r2SCAN gives Ba₃ZnPtO₆ [No. 167] a computed direct band gap of 3.08 eV and a bandgap calculated with spin–orbit coupling (SOC) of 2.90 eV. MACE-MPA-0 (machine-learned potential) predicts that FePd2Cu [P4/mmm] (+1.5% uniaxial strain along [001], other dimensions held) has a lowest optical-branch frequency at the BZ center (negative for an imaginary mode) of 97.76 cm^-1. r2SCAN+rVV10 gives amorphous SiMgOx (Si:Mg = 66:34) (remark: a learned potential made the glass) a mass per unit volume of 2.570 g/cc, a modulus of elasticity of 85.248 GPa, a mean cation coordination number of 4.286, a bond length (mean) of 1.778 Å and a per-atom formation energy of -2.959 eV/atom. r2SCAN gives CaZn₂Ga₂ [No. 139] a g(EF) of 0.31 per eV per atom. r2SCAN gives BaSr₃Zn [No. 221] a spectral position of the reflectivity minimum of 430 nm and a reflectivity at the dip of 45 %. r2SCAN gives Pt₃Si₄ [No. 12] (remark: has imaginary modes) a largest imaginary phonon frequency of -38 cm^-1 and a maximum phonon wavenumber of 432 cm^-1. r2SCAN predicts that Zr2MnSi2 [C2/m] has a shear elastic modulus of 94.5 GPa, a modulus of elasticity of 230 GPa, a Poisson's ratio ν of 0.22, a crystal density of 5.80 g/cc, a modulus of hydrostatic compression of 134 GPa and a universal anisotropy index A^U of 0.22. r2SCAN predicts that CsEuO₂ [No. 194] has a NN Eu–O separation of 2.38 Å and a NN Cs–O separation of 3.09 Å. r2SCAN+U predicts that Mg₅ZnO₆ (101̄) [No. 12] has a specific surface energy of 1.04 J/m^2. r2SCAN gives Cu₂ZrIn [No. 225] a copper phonon band centre of 130 cm^-1, a zirconium phonon band centre of 160 cm^-1 and an indium phonon band centre of 130 cm^-1. r2SCAN predicts that NdVGe₃ [No. 194] has an E_form of -0.57 eV/atom. r2SCAN predicts that Zr₂TiO₆ [No. 136] has a shear elastic modulus of 104 GPa, a modulus of elasticity of 270 GPa, a Poisson's ratio ν of 0.29, a crystal density of 5.01 g/cc, a modulus of hydrostatic compression of 216 GPa and a universal anisotropy index A^U of 1.6. HISS predicts that Fe₄Rh₅Cu (101) [No. 123] (5.8 Å thick) has a total magnetic moment per atom of 1.97 μ_B/atom. r2SCAN gives Cu₃Au₅ [No. 123] a real part of the relative permittivity at 633 nm of -8.9 and an absorptive part ε2 of the complex permittivity for 633 nm light of 7.0. r2SCAN+U gives Li₂UBr₆ [No. 12] a Bader partial charge averaged over Li sites of 0.92 e, a Bader partial charge averaged over U sites of 2.27 e and a Bader partial charge averaged over Br sites of -0.68 e. PBEsol predicts that SrSn₃O₄ [No. 190] has a bulk modulus K of 45 GPa. HSE06 predicts that a native Te interstitial in MgCdTe₂ [No. 31] (remark: further charges may be stable) has a charge-state transition level (1+/0) referenced to the VBM of 0.22 eV, a charge-state transition level (1+/0) under the CBM of 2.13 eV, a charge-state transition level (0/2-) referenced to the VBM of 2.34 eV and a charge-state transition level (0/2-) under the CBM of 0.01 eV. r2SCAN+U predicts that FrMnMo₂O₈ [No. 12] has an electron effective mass along b of 18 mₑ and an electron mass 6° off the a-axis of 32 mₑ. r2SCAN+rVV10 gives Cs₂PaI₈ [No. 12] a plasma frequency of 1.75 eV, a Fermi-surface rms average of vF of 4.84 ×10⁵ m/s, an electrical resistivity times electron MFP of 166 ×10⁻¹⁶ Ω m², an ωp,min of 0.01 eV, a largest intraband plasma frequency of 3.03 eV and a ρ0λ along the best axis of 55.5 ×10⁻¹⁶ Ω m². HSE06 with spin–orbit coupling predicts that Ag₂Ga₂Te₃Se [No. 5] has a relaxation-time-normalized electrical conductivity of the undoped crystal along its most conductive axis at 600 K of 5.2e-05 ×10¹⁸ per Ω m s, a relaxation-time-normalized electrical conductivity of the undoped crystal along its most conductive axis at 900 K of 0.0037 ×10¹⁸ per Ω m s, a σ2/τ (undoped, 600 K) of 4.7e-05 ×10¹⁸ per Ω m s, a σ2/τ (undoped, 900 K) of 0.0034 ×10¹⁸ per Ω m s, an undoped σ/τ along the least conducting axis at 600 K of 4.4e-05 ×10¹⁸ per Ω m s and an undoped σ/τ along the least conducting axis at 900 K of 0.0032 ×10¹⁸ per Ω m s. r2SCAN+rVV10 with HSE06 band edges gives cubic Si(110) covered by monoclinic ZrSe₃(001), fit 2 a valence-band offset (ZrSe₃ minus Si) of -0.372 eV and a conduction-band offset (ZrSe₃ minus Si) of -0.541 eV. r2SCAN predicts that Zr₂MnPt₃Si₄ [No. 115] has an E_form of -0.91 eV/atom. PBEsol gives ScIrAg₆ [No. 225] (remark: doubtful) a DOS within ~0.2 eV of EF of 0.526 states/eV per atom. r2SCAN+rVV10 predicts that C₁₄H₁₅NO₅S [No. 9] has a hull distance of 206 meV atom⁻¹, an energy of cohesion of 4.89 eV/atom and a crystal density of 1.61 g/cc.